First-principles data

Within r²SCAN, recoil-free γ-ray resonance absorption by tin-119 in Er2Au2Sn (P4_2/mnm) is found to have a Sn IS vs. CaSnO3 or SnO2 of 1.94 mm/s, a quadrupolar splitting for Sn of -0.32 mm/s, a Vzz(Sn) of 3.87 ×10²¹ V/m² and a ηQ(Sn) of 0.00.
Within BLYP, Cr4Zn2CO (P-3m1) (remark: not the ground state; doubtful: it includes the strain energy of another functional's geometry) is found to have a ΔEf of -0.20 eV/atom.
Within r²SCAN, ScPdBC (P4/nmm) is found to have an intermediate principal plasma energy normalized to the largest of 0.87, an integrated solar absorptance A_sol of an optically flat surface of 53 %, a visible light transmittance of a film 10 nm thick of 33 %, a −ε1/ε2 at 633 nm of 0.00, a reflectance at 633 nm of 40 % and a polarization contrast in reflectance at 633 nm of 22 points.
Within r2SCAN+rVV10, ScOCl (Pmmn) (at T = 300 K) is found to have a median phonon mean free path for heat conduction of 15 nm, a median velocity of the phonons responsible for heat conduction of 3.4 km/s and a median relaxation time τ of the heat carriers of 4.4 ps.